| Formula | Symmetry | Functional | Result |
|---|---|---|---|
| TaB2 | I41/amd | r2SCAN | cell volume V 109.2 Å³; number of atoms in the cell 12 |
| Sr2ScSbO6 | C2/m | PBE0-1/3 | cell volume V (20 atoms) 256.8 Å³; volume per atom 12.84 Å³ |
| CrB-type NiB | - | PET-OMat-S (machine-learned potential) | cell volume V 64.20 Å³; number of formula units Z 4 |
| hcp Cu | P63/mmc | PET-OMAD-S (machine-learned potential) | cell volume V (2 atoms) 22.67 Å³ |
| Lu2Mg3O6 | Cmc21 | r2SCAN | cell volume V (44 atoms) 486.6 Å³ |
| Na2BC3N3 | P-62m | r2SCAN | cell volume V 125.9 Å³; number of atoms in the cell 9 |
| In4Al3As2Bi5 | R3m | r2SCAN | cell volume V (hexagonal axes, Z = 3) 1379 Å³ |
| TiZrSn2Bi2 | P4mm | r2SCAN | cell volume V 144.5 Å³; number of formula units Z 1; volume per atom 24.09 Å³ |
| ordered Sc0.5Al0.5N | P3m1 | PBE | cell volume V (4 atoms) 50.13 Å³; volume per atom 12.53 Å³ |
| Co2Ni3Al5 | C2/m | r2SCAN | cell volume V 231.3 Å³; number of atoms in the cell 20 |
| Y2CoVN4 | P-1 | r2SCAN | cell volume V 189.6 Å³; number of atoms in the cell 16 |
| LiBaAgVSe4 | I-4 | r2SCAN | cell volume V 419.4 Å³; number of atoms in the cell 16 |
| Ba5Si2N6 | P212121 | r2SCAN | cell volume V 980.7 Å³; number of atoms in the cell 52 |
| Li4HfPtO6 | C2 | PBEsol | cell volume V 227.7 Å³; number of atoms in the cell 24; volume per atom 9.486 Å³ |
| Ba3In2Si3 | Cmcm | r2SCAN | cell volume V (Z = 4) 968.3 Å³ |
| SnSi6C3Ge4 | Imm2 | PET-OMAD-S (machine-learned potential) | cell volume V 465.4 Å³; number of formula units Z 2 |
| Ca4Al2Sn5 | P2/m | r2SCAN | cell volume V 310.8 Å³; number of formula units Z 1; volume per atom 28.25 Å³ |
| YbCoC2 | Amm2 | r2SCAN | cell volume V 93.52 Å³; number of atoms in the cell 8 |
| LiZnAlF6 | P2 | r2SCAN | cell volume V 178.4 Å³; number of atoms in the cell 18; volume per atom 9.910 Å³ |
| Li2HgSiSe4 | C2 | r2SCAN | cell volume V 390.7 Å³; number of atoms in the cell 16; volume per atom 24.42 Å³ |
| CuReO4 | I-4 | r2SCAN+U | cell volume V 270.8 Å³; number of formula units Z 2 |
| AgSc2AsSe2 | I-4m2 | optB88-vdW | cell volume V 334.6 Å³; number of atoms in the cell 12 |
| BaAgZn | P63/mmc | r2SCAN | cell volume V (6 atoms) 173.5 Å³ |
| Na2CrTiSe4 | P2/m | r2SCAN | cell volume V 169.4 Å³; number of formula units Z 1; volume per atom 21.17 Å³ |
| SrRh2H7 | Fd-3m | r2SCAN | cell volume V (80 atoms) 690.4 Å³ |
| Co3Hf2F15 | P2/m | r2SCAN+U | cell volume V (20 atoms) 330.8 Å³ |
| LaYNb2O8 | C2 | r2SCAN | cell volume V 314.9 Å³; number of atoms in the cell 24 |
| C4SiGe3 | R3m | MACE-MPA-0 (machine-learned potential) | cell volume V (hexagonal axes) 322.1 Å³; number of formula units Z 3 |
| Sc2LaSi6 | P6/mmm | OFR2 | cell volume V (Z = 1) 164.6 Å³ |
| MgCu8 | I4/mmm | r2SCAN | cell volume V 217.3 Å³; number of atoms in the cell 18 |
| RaBe2SeBr4 | P-421m | r2SCAN+rVV10 | cell volume V (Z = 2) 437.4 Å³ |
| ordered In0.4Al0.6As0.2Sb0.8 | Cm | PET-OMat-S+D3(BJ) (machine-learned potential) | cell volume V 598.2 Å³; number of atoms in the cell 20 |